DFT-r2SCAN gives Cu6Ag4ZnCd in Amm2, #38 a unit-cell volume (24 atoms) of 344.9 Å³ and a volume per atom of 14.37 Å³.

DFT-r2SCAN predicts that Pt5CdAs in P4/mmm, #123 has a unit-cell volume of 114.5 Å³ and a number of formula units Z of 1.

PET-OMat-S (machine-learned potential) gives Mo2WCo3AlGe2 in Pm, #6 a unit-cell volume (9 atoms) of 121.8 Å³.

r2SCAN+D4 gives tungsten violet oxide in P2/m, #10 a unit-cell volume of 878.4 Å³ and a number of atoms in the cell of 67.

DFT-PBEsol predicts that CaWS4 in I4_1/a, #88 has a unit-cell volume of 560.6 Å³ and a number of formula units Z of 4.

DFT-PBEsol predicts that ordered Mg0.5Zn0.5S in Cm, #8 has a unit-cell volume (16 atoms) of 333.3 Å³ and a volume per atom of 20.83 Å³.

r2SCAN+rVV10 predicts that C3H6Cl9N7OP6 in P-1, #2 has a unit-cell volume (64 atoms) of 1051 Å³.

PBEsol+D3(BJ) gives elpasolite CLLC a unit-cell volume (Z = 4) of 1127 Å³.

HSE06+D3 predicts that PtSeBr in C2/m has a unit-cell volume of 282.4 Å³, a number of formula units Z of 4 and a volume per atom of 23.53 Å³.

DFT (LDA) predicts that FeGa2Si in P6_3/mmc, #194 has a unit-cell volume of 104.8 Å³ and a number of atoms in the cell of 8.

r2SCAN+rVV10 gives Na8Si(SO4)6 in P-3, #147 a unit-cell volume of 488.7 Å³ and a number of atoms in the cell of 39.

DFT (LDA) predicts that Ca2BaTe3 in P-3m1, #164 has a unit-cell volume of 199.5 Å³ and a number of atoms in the cell of 6.

DFT-r2SCAN predicts that Pd3AgAu4In4 in P3m1, #156 has a unit-cell volume of 216.0 Å³, a number of formula units Z of 1 and a volume per atom of 18.00 Å³.

MACE-MPA-0 (machine-learned potential) predicts that YNi3Au2 in P6/mmm, #191 has a unit-cell volume of 98.75 Å³ and a number of atoms in the cell of 6.

DFT-r2SCAN predicts that NiPdGe in P-62m, #189 has a unit-cell volume (9 atoms) of 120.3 Å³.

DFT-r2SCAN predicts that BaCaZnSb2 in Cmc2_1, #36 has a unit-cell volume (20 atoms) of 633.1 Å³.

PET-MAD-S 1.6 (machine-learned potential) gives NaInSiF6 in P312, #149 a unit-cell volume of 145.4 Å³ and a number of atoms in the cell of 9.

r2SCAN+rVV10 gives RuIr4 in R-3m a unit-cell volume (hexagonal axes, 15 atoms) of 209.2 Å³.

PET-OMat-S (machine-learned potential) predicts that cubic boron arsenide has a unit-cell volume of 111.8 Å³, a number of atoms in the cell of 8 and a volume per atom of 13.98 Å³.

PBE+U gives Y2CrSbO7 in Imma, #74 a unit-cell volume (44 atoms) of 545.6 Å³.

DFT-r2SCAN predicts that Y2Zn2In in Cmmm has a unit-cell volume (10 atoms) of 225.5 Å³ and a volume per atom of 22.55 Å³.

BEEF-vdW gives Ti4NiPt in P4/mmm, #123 a unit-cell volume (Z = 1) of 93.01 Å³.

vdW-DF-cx predicts that V2Pt3Pd in Pmm2 has a unit-cell volume of 85.16 Å³ and a number of atoms in the cell of 6.

PET-OMat-S (machine-learned potential) gives Hf6RuS in P-1, #2 a unit-cell volume (Z = 1) of 163.6 Å³.